Simulation summary

MACE-MPA-0 (machine-learned potential) gives beta-PdCu (under uniaxial strain of +2% in the [110] direction) a lowest zone-centre optic mode frequency (negative when imaginary) of 188.8 cm⁻¹.
DFT (r2SCAN) gives tetragonal BaCaTi2O6 (I4mm) a density ρ of 4.92 g/cm^3 and an atomization energy per atom of 6.43 eV atom⁻¹.
DFT (PBEsol) gives hexagonal HfNbN2 (P-6m2) a bulk elastic modulus of 305 GPa.
rVV10 gives a two-dimensional crystal of tetragonal PbO (lead(II) oxide) (P4/nmm) (layer count 4) a cleaving energy of 0.46 J/m².